DFT results

Calculations on ScNiF7 (P2_1) with r2SCAN yield a unit cell volume of 206.8 Å³ and a number of formula units Z of 2.

Calculations on ordered Hf0.25Zr0.75CoNiZn (P-43m) with PET-OMat-S (machine-learned potential) yield a volume of the conventional unit cell (16 atoms) of 223.2 Å³.

Calculations on AlAuCa (Pnma) with r2SCAN yield a unit cell volume of 255.2 Å³, a number of atoms in the cell of 12 and a volume per atom of 21.26 Å³.

Calculations on ScLiRb2F6 (Fm-3m) with r2SCAN yield a volume of the conventional unit cell of 573.3 Å³ and a number of formula units Z of 4.

Calculations on TiVN (P4/nmm) with PBEsol yield a unit cell volume of 64.63 Å³, a number of atoms in the cell of 6 and a volume per atom of 10.77 Å³.

With r2SCAN, we obtain for In2Al2IrBa (Pmc2_1) a unit cell volume of 284.3 Å³, a number of atoms in the cell of 12 and a volume per atom of 23.69 Å³.

Calculations on Mo3V5 (Cmmm) with r2SCAN yield a volume of the conventional unit cell (Z = 2) of 225.4 Å³.

Calculations on ordered W3Se0.5S1.5 (Amm2) with GFN1-xTB (tight binding) yield a volume of the unit cell of 332.6 Å³ and a number of atoms in the cell of 20.

With r2SCAN+rVV10, we obtain for Sc3MgN (Pm-3m) a unit cell volume (5 atoms) of 91.30 Å³ and a volume per atom of 18.26 Å³.

With r2SCAN, we obtain for RuSi (Fm-3m) a conventional cell volume (Z = 4) of 114.8 Å³ and a volume per atom of 14.34 Å³.

Calculations on Zr2As2S (I4/mmm) with rSCAN yield a cell volume (10 atoms) of 325.5 Å³.

With PET-OMAD-S (machine-learned potential), we obtain for ordered In0.5Ga0.5As0.75Sb0.25 (Cm) a cell volume of 428.2 Å³, a number of atoms in the cell of 16 and a volume per atom of 26.76 Å³.

With r2SCAN+rVV10, we obtain for RhCaSr2 (Pnma) a conventional cell volume of 541.3 Å³ and a number of formula units Z of 4.

Calculations on Ta7Ni (Im-3m) with BEEF-vdW yield a cell volume V of 279.3 Å³ and a number of atoms in the cell of 16.

Calculations on AuKRbAs (P2_1/m) with r2SCAN yield a cell volume of 249.9 Å³ and a number of formula units Z of 2.

Calculations on Ga4AgCa (C2/m) with r2SCAN yield a volume of the conventional unit cell (24 atoms) of 473.2 Å³ and a volume per atom of 19.72 Å³.

Calculations on NbScB4 (Pmmm) with r2SCAN yield a volume of the conventional unit cell of 56.76 Å³ and a number of atoms in the cell of 6.

With PBEsol, we obtain for Na2Ga2SeTe3 (C2) a unit cell volume of 497.2 Å³ and a number of formula units Z of 2.

Calculations on ordered NaGa0.5Al0.5O2 (Pc) with SevenNet-0 (machine-learned potential) yield a conventional cell volume (16 atoms) of 211.3 Å³.

Calculations on ordered Ga0.5Al0.5N (P3m1) with PET-OMAD-S (machine-learned potential) yield a unit cell volume of 131.1 Å³, a number of atoms in the cell of 12 and a volume per atom of 10.93 Å³.

With rVV10, we obtain for C6H6Ga2F2O4 (P-1) a cell volume V (Z = 1) of 214.2 Å³.

Calculations on zinc-blende InN with PET-OMAD-S (machine-learned potential) yield a volume of the conventional unit cell (Z = 4) of 124.3 Å³.

With r2SCAN+U, we obtain for Sr2CaCu3O6 (P4/mmm) a unit cell volume (12 atoms) of 164.4 Å³.

With r2SCAN, we obtain for SrAuGe3 (I4mm) a cell volume of 216.8 Å³, a number of atoms in the cell of 10 and a volume per atom of 21.68 Å³.